First-principles data

* CaZn2AlSi [I-4m2, tetragonal]: r2SCAN Zn 3d electron count per atom (filled states) 9.9, centre of gravity of the occupied Zn 3d states with respect to the Fermi energy -7.89 eV, Al 3p electron count per atom (filled states) 2.8, centre of gravity of the occupied Al 3p states with respect to the Fermi energy -3.77 eV, Si 3p electron count per atom (filled states) 3.6, centre of gravity of the occupied Si 3p states with respect to the Fermi energy -3.56 eV